Computed values

At the PBEsol level, AgAuCdSiS4 in I-4 (remark: doubtful) shows a directionally averaged hole effective mass (harmonic mean) of 0.767 m_e.
At the HSE06 level, tetragonal Nb-Sn compound Nb4Sn3(101) surface in I4/mmm, no. 139 (film thickness 7.0 Å) shows a computed Eg of 0.0 eV.
At the LDA level, tetragonal zirconium tin telluride ZrSnTe in P4/nmm, no. 129 (remark: doubtful: it includes the strain energy of another functional's geometry) shows a formation energy of -0.8 eV atom⁻¹.
At the r2SCAN level, monoclinic Mn-Cu-Au compound MnCuAu6 in C2/m, no. 12 shows a ρ of 16.3 g/cm^3.
According to r2SCAN, orthorhombic CdGaON in Pca21, no. 29 has an average Bader volume of Cd of 16.6 Å^3, an average Bader volume of Ga of 9.3 Å^3, an average Bader volume of O of 13.7 Å^3 and an average Bader volume of N of 14.1 Å^3.
At the r2SCAN level, AuCu3-type YIn3(110) surface (terminated by a half-occupied layer of YIn over 2 In) shows a γ_surf of 0.9 J/m².
At the r2SCAN level, rhombohedral Pt-Zn-Ga compound Pt2ZnGa4 in R-3m, no. 166 shows a ρλ along the worst axis of 21.2 ×10⁻¹⁶ Ω m².
According to r2SCAN+rVV10, monoclinic rubidium actinium bismuth selenide Rb3AcBi2Se6 in C2/m, no. 12 has an energy above the convex hull of 3 meV/atom, an atomisation energy per atom of 3.61 eV atom⁻¹, a ρ of 5.76 g/cm^3 and a SOC-corrected formation energy of -1.253 eV atom⁻¹.
According to rVV10, monoclinic HfPt2S2Se4 in Cm, no. 8 has a Voigt–Reuss–Hill shear modulus of 21.68 GPa, a Young's modulus (Voigt–Reuss–Hill average) of 55.23 GPa and a Poisson's ratio νH in the Hill approximation of 0.274.
At the r2SCAN level, the Ta_Hf–La_Zr center in hafnium zirconium oxide HfZrO4 in Pc, no. 7 (ordered arrangement of the alloy atoms) (remark: some electrons of La_Zr–Ta_Hf(-4) may be the host's own) shows a metastable (3-/4-) CTL above the VBM of 4.40 eV.
At the r2SCAN level, rhombohedral Zr3NbC2N2 in R-3m, no. 166 shows a σ_abs/V for a small spherical nanoparticle in water at λ = 400–700 nm of 33 μm²/μm³ and a σ_abs/V for a small spherical nanoparticle in water at λ = 700–1350 nm of 3.3 μm²/μm³.
According to r2SCAN, tetragonal Y-Zr-Co compound YZr2Co3 in P4/mmm, no. 123 has a n(Y 4d) per atom summed over filled states of 2.3, a centroid of the occupied Y 4d PDOS (EF = 0) of -1.95 eV, a n(Zr 4d) per atom summed over filled states of 3.2, a centroid of the occupied Zr 4d PDOS (EF = 0) of -2.33 eV, a n(Co 3d) per atom summed over filled states of 7.8 and a centroid of the occupied Co 3d PDOS (EF = 0) of -2.17 eV.